[HSE06] AlAs3In2 (P-3m1, #164): calculated band gap = 0.0 eV